compound	symmetry	theory	result
rhombohedral NaTlI2	R3m	DFT (PBEsol)	unit cell volume (hexagonal axes) 449.5 Å³; number of atoms in the cell 12
cubic Gd2MnTe4	Fd-3m	DFT (r2SCAN)	unit cell volume 1966 Å³; number of atoms in the cell 56
tetragonal Pt2AlGaGe2	P-4m2	DFT (PBEsol)	unit cell volume 104.7 Å³; number of formula units Z 1
rhombohedral Cd4Bi5	R-3m	DFT (r2SCAN)	unit cell volume (hexagonal axes, 27 atoms) 778.7 Å³
monoclinic RuI3Br	P21/m	r²SCAN+rVV10	unit cell volume (Z = 2) 319.6 Å³
orthorhombic Rb2AuBi	Cmcm	PET-OMat-S (machine-learned potential)	unit cell volume 664.6 Å³; number of formula units Z 4
orthorhombic MgCdB24C4	Imm2	DFT (r2SCAN)	unit cell volume (60 atoms) 441.6 Å³
monoclinic Sr(VO)2(PO4)2·4H2O	Cc	r²SCAN+U	unit cell volume 1023 Å³; number of formula units Z 4
monoclinic NaLaHfZrO6	Cm	SevenNet-0 (machine-learned potential)	unit cell volume (20 atoms) 273.8 Å³
stibivanite (VSb2O5)	C2/c	DFT (r2SCAN)	unit cell volume 483.8 Å³; number of formula units Z 4
rhombohedral Ti12Ga4Sn3C8	R3m	DFT (PBEsol)	unit cell volume (hexagonal axes) 1117 Å³; number of atoms in the cell 81
tetragonal Lu2FeGa8	P4/mmm	DFT (r2SCAN)	unit cell volume (Z = 1) 189.2 Å³
cubic Zr2FeCo	Fm-3m	DFT (r2SCAN)	unit cell volume (Z = 4) 262.1 Å³
Ti4GeC3	P-43m	GFN1-xTB (tight binding)	unit cell volume 120.1 Å³; number of formula units Z 1
tetragonal In4CN2O	I-42m	DFT (PBEsol)	unit cell volume (16 atoms) 252.8 Å³
tetragonal SnOS	P4/nmm	DFT (r2SCAN)	unit cell volume (6 atoms) 97.25 Å³
orthorhombic Ba3P3O10Cl	Pca21	hybrid DFT (HSE06)	unit cell volume (Z = 4) 1149 Å³
NaMgAsO4	I-4	DFT (PBEsol)	unit cell volume (Z = 2) 214.8 Å³; volume per atom 15.34 Å³
r-BN	R3m	r²SCAN+rVV10	unit cell volume (hexagonal axes, Z = 3) 52.83 Å³
PtTe8	C2/m	r²SCAN+rVV10	unit cell volume (18 atoms) 559.6 Å³; volume per atom 31.09 Å³
rhombohedral SrNiCuZn	R3m	MACE-MPA-0 (machine-learned potential)	unit cell volume (hexagonal axes) 250.1 Å³; number of formula units Z 3
Sn3P2Se6	P-3	DFT (r2SCAN)	unit cell volume 303.4 Å³; number of atoms in the cell 11
CdHgBe2S4	P3m1	optB88-vdW	unit cell volume 158.9 Å³; number of atoms in the cell 8; volume per atom 19.86 Å³
monoclinic Cs12Pb11GaBr24Cl12	Cm	HSEsol	unit cell volume 4301 Å³; number of atoms in the cell 120
CsSc2Te4	P2/m	DFT (r2SCAN)	unit cell volume (7 atoms) 273.8 Å³
monoclinic Li2AgAsSeS3	Cm	MACE-MPA-0 (machine-learned potential)	unit cell volume (Z = 2) 360.0 Å³; volume per atom 22.50 Å³
rhombohedral LiTaS3	R3c	PET-OMAD-S+D3(BJ) (machine-learned potential)	unit cell volume (hexagonal axes, Z = 6) 534.7 Å³
orthorhombic Hf3VCo2Ge3	Amm2	DFT (PBEsol)	unit cell volume 272.7 Å³; number of formula units Z 2
tetragonal Hf2VPtN	P4/mmm	DFT (r2SCAN)	unit cell volume (5 atoms) 75.95 Å³
cubic TlRuO3	Fd-3m	DFT (r2SCAN)	unit cell volume (Z = 16) 1087 Å³; volume per atom 13.59 Å³
monoclinic SiTe2 (silicon ditelluride)	C2/c	rev-vdW-DF2	unit cell volume 401.9 Å³; number of formula units Z 4
monoclinic BeZnCd8S4Te6	Pm	DFT (PBEsol)	unit cell volume 567.3 Å³; number of formula units Z 1